Simulation summary

crystal	space group	case	functional	mean in-plane tensile surface stress [N/m]
Au4In(0 0 1) surface	C2/m	outermost layer half a layer of In, subsurface Au	r2SCAN	1.1
UMn2(1 0 0) surface	Fd-3m	outermost layer half a layer of U, subsurface 2 Mn	r2SCAN	-0.1
LaIrSi	P213	(100) surface, ending in Si over La	r2SCAN	1.1
Co2O(PO4)	I41/amd	(001) surface, ending in half a plane of Co over 2 O	r2SCAN	-0.3
MnCo2Ga3(1 0 3) surface	P4/mmm	outermost layer MnCoGa2, subsurface CoGa	r2SCAN	2.1
La3P2Te(0001) surface	P-3m1	outermost layer half a layer of Te, subsurface La	r²SCAN+rVV10	0.3
AlB2-type MgB2(10-10) surface	-	outermost layer half a layer of Mg, subsurface B	r2SCAN	-0.4
YScPd	Pnma	(101) surface, ending in YPd over Y	r2SCAN	1.5
tetragonal YC2(1 1 0) surface	I4/mmm	outermost layer YC2, subsurface YC2	r2SCAN	1.4
Mn3B4(0 0 1) surface	Immm	outermost layer Mn, subsurface B	r2SCAN	0.4
C20H44Li2N4(1 0 0) surface	P-1	outermost layer H (out of 3 H), subsurface 2 H (out of 3 H) and CH	r²SCAN+rVV10	0.0
BaVO3Cl	Pnma	(001) surface, ending in O over BaO2	r2SCAN	0.5